Simulation summary

r²SCAN predicts that C1b CoMnSb has a ρ of 7.84 g/cm^3, an energy above the convex hull of competing phases of 48 meV atom⁻¹, a cohesive energy of 3.64 eV atom⁻¹ and an electronic density of states at the Fermi level N(E_F) of 0.68 per eV per atom.
r²SCAN gives ZnAuMg (space group Pnma, no. 62) a ρ of 9.01 g/cm^3, an energy above the convex hull of competing phases of -9 meV atom⁻¹, a cohesive energy of 2.62 eV atom⁻¹ and an electronic density of states at the Fermi level N(E_F) of 0.33 per eV per atom.
r²SCAN gives RbMg6BF16 (space group P-1, no. 2) a ρ of 3.22 g/cm^3, an energy above the convex hull of competing phases of 37 meV atom⁻¹ and a cohesive energy of 4.96 eV atom⁻¹.
r2SCAN+rVV10 predicts that melt-quenched amorphous Al–B–Si–Ge–O (13.4 at.% Al, 9.3 at.% B, 8.2 at.% Si, 6.3 at.% Ge and 62.9 at.% O) (remark: a learned potential made the glass) has a mass density of 2.702 g/cm^3, an E-modulus of 60.483 GPa, a cation coordination number (mean) of 3.889, an average bond length d_avg of 1.664 Å and a formation energy relative to the pure elements of -2.668 eV atom⁻¹.
r²SCAN predicts that Mg2ZrAu (space group C2/m) has a ρ of 6.75 g/cm^3, an energy above the convex hull of competing phases of 70 meV atom⁻¹, a cohesive energy of 3.48 eV atom⁻¹ and an electronic density of states at the Fermi level N(E_F) of 0.60 per eV per atom.
r²SCAN predicts that La3Cu5 (space group Pnma) has a ρ of 7.21 g/cm^3, an energy above the convex hull of competing phases of 37 meV atom⁻¹, a cohesive energy of 4.06 eV atom⁻¹ and an electronic density of states at the Fermi level N(E_F) of 0.75 per eV per atom.
r²SCAN predicts that Zn3Mg2Sr (space group Cmcm, no. 63) has a ρ of 4.10 g/cm^3.
r2SCAN+U predicts that Cu20GeO40As7 (space group P1, no. 1) has a ρ of 5.33 g/cm^3 and an energy above the convex hull of competing phases of 20 meV atom⁻¹.
r²SCAN predicts that LaCN2I (space group P21/m, no. 11) has a ρ of 5.411 g/cm^3, an average nearest-neighbor distance of 1.914 Å, a unit-cell edge length a of 5.505 Å, a b of 4.180 Å, a lattice parameter c of 8.256 Å and a conventional unit-cell parameter β of 98.87 °.
r²SCAN predicts that Fe5Ti (space group Cmmm, no. 65) has a ρ of 7.44 g/cm^3, an energy above the convex hull of competing phases of 31 meV atom⁻¹, a cohesive energy of 4.75 eV atom⁻¹ and an electronic density of states at the Fermi level N(E_F) of 0.65 per eV per atom.
r2SCAN+rVV10 gives WSr6O6F6 (space group R-3, no. 148) a ρ of 5.08 g/cm^3, an energy above the convex hull of competing phases of 56 meV atom⁻¹ and a cohesive energy of 5.81 eV atom⁻¹.
PBEsol predicts that TcFeCo2 (space group Cmcm) has a ρ of 10.39 g/cm^3, an energy above the convex hull of competing phases of 16 meV atom⁻¹ and an electronic density of states at the Fermi level N(E_F) of 0.92 per eV per atom.
r2SCAN+rVV10 gives melt-quenched amorphous La–Ti–O (18.2 at.% La, 18.2 at.% Ti and 63.6 at.% O) (remark: a learned potential made the glass) a mass density of 5.23 g/cm^3.
r²SCAN gives Mg5B2 (space group Cmmm) a ρ of 2.03 g/cm^3, an energy above the convex hull of competing phases of 113 meV atom⁻¹, a cohesive energy of 2.96 eV atom⁻¹ and an electronic density of states at the Fermi level N(E_F) of 0.25 per eV per atom.
r²SCAN predicts that Re2Zr2SrBa3O12 (space group Pn-3m, no. 224) has a ρ of 7.47 g/cm^3, an energy above the convex hull of competing phases of 23 meV atom⁻¹ and a cohesive energy of 6.38 eV atom⁻¹.
r2SCAN+rVV10 gives TaAsO6Te (space group P21, no. 4) a ρ of 6.10 g/cm^3, an energy above the convex hull of competing phases of 18 meV atom⁻¹ and a cohesive energy of 5.39 eV atom⁻¹.
r2SCAN+rVV10 predicts that melt-quenched amorphous In–Ga–Sn–O (20.3 at.% In, 14.1 at.% Ga, 4.7 at.% Sn and 60.9 at.% O) (remark: a learned potential made the glass) has a mass density of 6.291 g/cm^3, an E-modulus of 113.415 GPa, a cation coordination number (mean) of 5.254, an average bond length d_avg of 2.057 Å and a formation energy relative to the pure elements of -1.861 eV atom⁻¹.
r2SCAN+rVV10 predicts that half-Heusler BiNiY (space group F-43m, no. 216) has a ρ of 8.94 g/cm^3, an energy above the convex hull of competing phases of 4 meV atom⁻¹ and a cohesive energy of 4.68 eV atom⁻¹.
r²SCAN gives Cr5Mg2C3 (space group P21/m, no. 11) a ρ of 4.91 g/cm^3, an energy above the convex hull of competing phases of 64 meV atom⁻¹, a cohesive energy of 4.31 eV atom⁻¹ and an electronic density of states at the Fermi level N(E_F) of 0.44 per eV per atom.
r2SCAN+rVV10 gives melt-quenched amorphous Zr–Al–O (21.7 at.% Zr, 13.9 at.% Al and 64.3 at.% O) (remark: a learned potential made the glass) a mass density of 4.78 g/cm^3.
r²SCAN predicts that Sn16Pt16S15 (space group P1, no. 1) has a ρ of 9.81 g/cm^3, an energy above the convex hull of competing phases of 46 meV atom⁻¹ and a cohesive energy of 4.60 eV atom⁻¹.
r²SCAN gives Sr2ScZrO6 (space group C2/m) a ρ of 4.89 g/cm^3.
r2SCAN+rVV10 gives melt-quenched amorphous Li–O–Ge (3.3 at.% Li, 65 at.% O and 31.7 at.% Ge) (remark: a learned potential made the glass; the cells have voids) a mass density of 3.62 g/cm^3.
r2SCAN+rVV10 gives AlMnCl6 (space group C2, no. 5) a ρ of 2.71 g/cm^3, an energy above the convex hull of competing phases of 14 meV atom⁻¹ and a cohesive energy of 3.51 eV atom⁻¹.
r2SCAN+rVV10 predicts that AcSCl (space group R-3m, no. 166) has a ρ of 5.58 g/cm^3, an energy above the convex hull of competing phases of 0 meV atom⁻¹ and a cohesive energy of 5.48 eV atom⁻¹.
r²SCAN gives SmEr9Bi2Pt2Sn7Ge2SiO42 (space group C2/m) a ρ of 8.59 g/cm^3 and an energy above the convex hull of competing phases of 41 meV atom⁻¹.
r²SCAN predicts that GaCu3S4 (space group Amm2, no. 38) has a ρ of 4.50 g/cm^3, a cohesive energy of 3.81 eV atom⁻¹ and an electronic density of states at the Fermi level N(E_F) of 0.521 per eV per atom.
r²SCAN predicts that VAlO4 (space group I-43d, no. 220) has a ρ of 2.18 g/cm^3, an energy above the convex hull of competing phases of 42 meV atom⁻¹ and a cohesive energy of 6.09 eV atom⁻¹.
r²SCAN gives NiCo3Mn2Si3 (space group P63/mcm, no. 193) a ρ of 7.12 g/cm^3, an energy above the convex hull of competing phases of 151 meV atom⁻¹, a cohesive energy of 4.72 eV atom⁻¹ and an electronic density of states at the Fermi level N(E_F) of 0.52 per eV per atom.
r²SCAN gives L12 GaFe3 a ρ of 8.17 g/cm^3, an energy above the convex hull of competing phases of -27 meV atom⁻¹, a cohesive energy of 4.33 eV atom⁻¹ and an electronic density of states at the Fermi level N(E_F) of 0.38 per eV per atom.
vdW-DF3-opt2 gives Hg2Sb3Cl (space group C2/c) a ρ of 7.17 g/cm^3.
r2SCAN+rVV10 predicts that AlCuSeS (space group I212121, no. 24) has a ρ of 4.24 g/cm^3, an energy above the convex hull of competing phases of 8 meV atom⁻¹ and a cohesive energy of 4.26 eV atom⁻¹.